Au$_{4}$Cu$_{2}$Ge (space group Cmmm)
functional: r²SCAN
⟨q$_{Bader}$⟩(Cu): 0.30 e
⟨q$_{Bader}$⟩(Au): -0.23 e
⟨q$_{Bader}$⟩(Ge): 0.31 e

In$_{2}$ZrY (space group Fm$\bar{3}$m)
functional: rev-vdW-DF2
lowest optical phonon frequency at Γ (imaginary shown as negative): 119.2 cm-1

NaH$_{2}$N (space group P$\bar{4}$2$_{1}$m)
functional: HSEsol
theoretical bandgap energy: 4.04 eV

tetragonal LaVO4 (space group I41/amd), H substituting for O, 12.5% H
functional: rSCAN
total spin magnetic moment of the cell: 1 Bohr magnetons
largest local spin magnetic moment μ$_{spin}$: 0.680 Bohr magnetons

olivine lithium manganese arsenate
functional: r2SCAN+U
average volume per atom: 11.6 Å³/atom

tetraindium tritelluride (In$_{4}$Te$_{3}$) (space group Pnnm)
functional: r2SCAN+rVV10
modulus of rigidity: 17.6 GPa
E-modulus: 44.3 GPa
Poisson ratio: 0.26
density: 6.22 g/cc
bulk modulus B: 29.6 GPa
A$_{U}$: 1.2

PaFeH6 (space group R-3m)
functional: r2SCAN shifted to the HSE06 gap
theoretical absorption onset relative to the band gap: 0.03 eV
direct-transition absorption onset at α = 10 × 10⁴ cm⁻¹: 2.52 eV
direct absorption coefficient at 589 nm: 0.00 per μm
maximum theoretical PV efficiency for a 0.5-micrometer-thick absorber (direct absorption only): 14.2 %

EuPd2Pt3 (space group P6/mmm)
functional: r²SCAN
ω$_{p}$: 3.90 eV
root-mean-square Fermi velocity: 2.95 ×10⁵ m/s
ρ$_{0}$ × λ: 11.6 ×10⁻¹⁶ Ω m²
lowest plasma frequency ω$_{p}$: 3.57 eV
highest plasma frequency ω$_{p}$ in any direction: 4.48 eV
resistivity–mean free path product along the best axis: 8.66 ×10⁻¹⁶ Ω m²

Nb$_{6}$Ba$_{3}$Si$_{4}$O$_{26}$ (space group P$\bar{6}$2m), (0001) facet, outermost layer Ba$_{3}$O$_{3}$, subsurface 6 O, from the bulk band edges
functional: HSE06
VBM depth below vacuum: 4.33 eV

C14H12CdO7 (space group Ima2)
functional: r2SCAN+rVV10
m$_{e}$*: 7.70 m0

Al$_{6}$Co (space group Cmcm)
functional: r²SCAN
real part ε$_{1}$ of the complex permittivity for 633 nm light: -14
imaginary relative permittivity (2nk) at 633 nm: 38

Pt$_{2}$SrGe$_{2}$ (space group I4/mmm)
functional: r²SCAN
ΔH$_{f}$: -0.82 eV per atom

La2Mg4CuAu (space group Amm2)
functional: r²SCAN
bulk modulus K: 52 GPa

TiRuCN (space group I-4m2)
functional: PBEsol
ΔH$_{f}$: -0.36 eV per atom

V$_{4}$SiSe$_{4}$S$_{4}$ (space group F$\bar{4}$3m)
functional: r²SCAN
modulus of rigidity: 40.4 GPa
E-modulus: 97.2 GPa
Poisson ratio: 0.20
density: 4.39 g/cc
bulk modulus B: 54.7 GPa
A$_{U}$: 0.16

TlRbGeOSeS (space group C2/m)
functional: r2SCAN+rVV10
S quadrupolar coupling constant C$_{Q}$ (absolute value): 23.7 MHz
position of the highest-frequency peak in the sulfur NQR spectrum: 12.0 MHz